Formula; Space group; Theory; Remark; Result
BiFeSiO5; C2/c; r²SCAN; -; "cell volume V 379.8 Å³; number of atoms in the cell 32"
CrB-type YSi; Cmcm; GGA-PBEsol; -; cell volume V (Z = 4) 168.5 Å³
BaF6MnZn; P312; GGA-PBEsol; -; "cell volume V 142.6 Å³; number of atoms in the cell 9"
Ge3Th4; R-3m; r²SCAN; -; cell volume V (hexagonal axes, 21 atoms) 633.1 Å³
w-InN; -; r²SCAN; -; "cell volume V 62.56 Å³; number of formula units Z 2"
Co9InZn2; I4mm; GGA-PBE; -; "cell volume V 289.9 Å³; number of atoms in the cell 24; volume per atom 12.08 Å³"
Al3Se6Y; P-1; r²SCAN+rVV10; -; "cell volume V 2013 Å³; number of formula units Z 8; volume per atom 25.16 Å³"
BaZn2Ge2; Fmmm; GGA-PBEsol; doubtful: it relaxed to a cell whose proportions differ from the given one's by over 8%; cell volume V (20 atoms) 418.5 Å³
Tl2Y; P6/mmm; r²SCAN; -; "cell volume V 81.00 Å³; number of formula units Z 1"
beta-O8P2Pb3; R-3m; r²SCAN+rVV10; -; "cell volume V (hexagonal axes) 519.5 Å³; number of formula units Z 3"
L12 NbRh3; -; AM05; -; cell volume V (Z = 1) 56.56 Å³
HgZnSe2; Cm; r²SCAN+SOC; -; "cell volume V 411.7 Å³; number of formula units Z 4"
C6GeSi5; C222; GFN1-xTB (tight binding); -; "cell volume V 274.2 Å³; number of formula units Z 2; volume per atom 11.42 Å³"
AlGeHSr; P3m1; r²SCAN; -; "cell volume V 77.68 Å³; number of atoms in the cell 4"
beta-As2BaZn2; -; SevenNet-0 (machine-learned potential); -; cell volume V (10 atoms) 235.7 Å³
BCaCuNi3; P6/mmm; GGA-PBEsol; -; "cell volume V 148.1 Å³; number of atoms in the cell 12"
LaNi2O4; I41/a; GGA-PBE; -; cell volume V (Z = 4) 332.6 Å³
AgAlMg2Te4; I-42m; GGA-PBEsol; -; cell volume V (Z = 2) 506.0 Å³
HfS3Se3TiZr; R3; r²SCAN+D3(BJ); -; cell volume V (hexagonal axes, Z = 3) 613.9 Å³
BiInSe3; R3m; PET-OMAD-S+D3(BJ) (machine-learned potential); -; cell volume V (hexagonal axes, Z = 3) 373.3 Å³
GeNa2S4Sr; R3c; vdW-DF3-opt2; -; "cell volume V (hexagonal axes) 3302 Å³; number of formula units Z 18; volume per atom 22.93 Å³"
Au2SnTe4Zn; I-42m; BEEF-vdW; -; cell volume V (16 atoms) 537.7 Å³
rock-salt BrLi; Fm-3m; HSE; -; "cell volume V (8 atoms) 164.3 Å³; volume per atom 20.54 Å³"
cubic TeZn; -; GGA-PBEsol; -; cell volume V (Z = 4) 221.9 Å³